First-principles data

crystal	symmetry	system	method	remark	result
KLaHf2O6	Amm2	starting from the monoclinic Cm structure	DFT-r2SCAN	-	crystallographic density D_x 7.629 g/cm^3; ⟨d_NN⟩ 2.187 Å; unit-cell parameter a 8.237 Å; length of lattice vector b 5.768 Å; lattice parameter c 5.782 Å; minimum distance from Hf to any other atom 2.031 Å
Sr2Lu2O5	Pbam	-	DFT-r2SCAN	-	crystallographic density D_x 7.46 g/cm^3; decomposition energy (negative if stable) 59 meV per atom; cohesion energy 6.37 eV/atom
NaC6	P-6m2	-	DFT-r2SCAN	-	crystallographic density D_x 2.07 g/cm^3; decomposition energy (negative if stable) 45 meV per atom; cohesion energy 6.64 eV/atom; N(E_F) 0.29 per eV per atom
Mn2Ge	P6_3/mmc	-	DFT-r2SCAN	-	crystallographic density D_x 7.01 g/cm^3; decomposition energy (negative if stable) 29 meV per atom; cohesion energy 3.60 eV/atom; N(E_F) 0.41 per eV per atom
LaY(BO3)2	Pmn2_1	-	DFT-r2SCAN	-	crystallographic density D_x 4.96 g/cm^3; decomposition energy (negative if stable) 38 meV per atom; cohesion energy 7.04 eV/atom
Zn2TiTe4	Pm	-	r2SCAN+rVV10	-	crystallographic density D_x 5.76 g/cm^3; decomposition energy (negative if stable) 44 meV per atom; cohesion energy 3.23 eV/atom; N(E_F) 0.17 per eV per atom
Ti5Si3B	P6_3/mcm	-	DFT-r2SCAN	-	crystallographic density D_x 4.43 g/cm^3; decomposition energy (negative if stable) 33 meV per atom; cohesion energy 5.67 eV/atom; N(E_F) 0.70 per eV per atom
CdGe2O5	P-1	-	DFT-r2SCAN	-	crystallographic density D_x 6.24 g/cm^3; decomposition energy (negative if stable) 7 meV per atom; cohesion energy 4.58 eV/atom
amorphous Sb33Ge14Te53	-	-	r2SCAN+rVV10	a learned potential made the glass	mass density ρ_m 5.79 g/cm^3
Tl3PbRu4O14	R-3m	-	DFT-r2SCAN	-	crystallographic density D_x 8.89 g/cm^3; cohesion energy 4.45 eV/atom; N(E_F) 0.346 per eV per atom
Al4CO4	Cc	-	DFT-r2SCAN	-	crystallographic density D_x 2.87 g/cm^3; decomposition energy (negative if stable) 21 meV per atom; cohesion energy 6.19 eV/atom
Y2H2O2SeS	Pm	-	DFT-r2SCAN	-	crystallographic density D_x 3.707 g/cm^3; ⟨d_NN⟩ 1.632 Å; unit-cell parameter a 6.106 Å; length of lattice vector b 3.861 Å; lattice parameter c 6.556 Å; lattice angle β of the conventional cell 110.6 deg